{"formula": "Ru5Pt", "sg": "P-6m2", "xc": "PET-OMAD-S (machine-learned potential)", "volume of the unit cell (Z = 1) [Å³]": 81.53, "volume per atom [Å³]": 13.59}